crystal & symmetry & method & result \\
\hline
tetragonal Ge1 Se4 Tl4 & No. 114 & DFT-HSE06 & volume of the unit cell (Z = 2) 616.9 Å³ \\
tetragonal Os1 Zr3 & No. 121 & DFT-r2SCAN & volume of the conventional unit cell (32 atoms) 665.3 Å³ \\
cubic Ag1 Co3 & No. 221 & DFT-PBE & volume of the conventional unit cell 50.44 Å³; number of formula units Z 1; volume per atom 12.61 Å³ \\
triclinic Be1 Cu2 Ge1 Se3 Te1 & No. 1 & r2SCAN+D3(BJ) & cell volume V (8 atoms) 169.2 Å³ \\
rhombohedral As2 Ga1 In4 P3 & No. 160 & PBE+D3 & cell volume (hexagonal axes) 794.1 Å³; number of atoms in the cell 30 \\
Au2SnBi & Pmma & PET-MAD-S 1.6 (machine-learned potential) & cell volume V (Z = 2) 195.0 Å³ \\
monoclinic Pt1 Ti4 Zn1 & No. 12 & DFT-PBEsol & unit cell volume 187.6 Å³; number of atoms in the cell 12 \\
orthorhombic sodium peroxide & No. 64 & DFT-r2SCAN & unit-cell volume (16 atoms) 203.6 Å³; volume per atom 12.73 Å³ \\
orthorhombic F6 Li3 Tl1 & No. 33 & r2SCAN+rVV10 & volume of the unit cell (Z = 4) 433.6 Å³ \\
monoclinic Au1 Bi1 O8 Te2 & No. 3 & DFT-PBEsol & volume of the unit cell 181.9 Å³; number of formula units Z 1 \\
rhombohedral Te2 Tl1 Y1 & No. 166 & PET-OMAD-S (machine-learned potential) & conventional cell volume (hexagonal axes) 394.7 Å³; number of atoms in the cell 12; volume per atom 32.89 Å³ \\
U2CoS5 & C2/c & PET-OMat-S (machine-learned potential) & cell volume 598.1 Å³; number of atoms in the cell 32; volume per atom 18.69 Å³ \\